Calculations on Mn2InGaO5 (No. 194) with PBE+U yield a cell volume V of 234.7 Å³ and a number of atoms in the cell of 18.
With MACE-MPA-0 (machine-learned potential), we obtain for Hf2MoPt (Fm-3m) a cell volume V (16 atoms) of 285.4 Å³.
With r²SCAN, we obtain for SrLaGaO4 (No. 107) a cell volume V of 186.2 Å³ and a number of atoms in the cell of 14.
With r2SCAN+rVV10, we obtain for HoMnPS (No. 186) a cell volume V of 172.9 Å³, a number of atoms in the cell of 8 and a volume per atom of 21.61 Å³.
With SevenNet-0 (machine-learned potential), we obtain for FeAl3 (No. 136) a cell volume V (16 atoms) of 249.3 Å³.
Calculations on Y12O12(CN2)4TeSe (No. 11) with r²SCAN yield a cell volume V (Z = 2) of 1144 Å³ and a volume per atom of 15.05 Å³.
Calculations on CoNi2PdGe2Si2 (Pm) with SevenNet-0 (machine-learned potential) yield a cell volume V (8 atoms) of 108.4 Å³ and a volume per atom of 13.54 Å³.
Calculations on Sr9Ni7O21 (No. 1) with r2SCAN+U yield a cell volume V of 929.4 Å³ and a number of atoms in the cell of 74.